DFT results

MgCr4S8 (R-3m) by r2SCAN+SOC => magnetic hardness parameter 0.72, bound on the energy product 48 kJ/m³, spin magnetisation 0.49 T
VMn3Ru4 (Pmmm) by r2SCAN+SOC => magnetic hardness parameter 0.36, bound on the energy product 191 kJ/m³, spin magnetisation 1.12 T
NiPtCu (Imm2) by r2SCAN+SOC => magnetic hardness parameter 3.60, bound on the energy product 25 kJ/m³, spin magnetisation 0.36 T
MnFePd4Ga2 (P4/mmm) by r2SCAN+SOC => magnetic hardness parameter 0.52, bound on the energy product 128 kJ/m³, spin magnetisation 0.80 T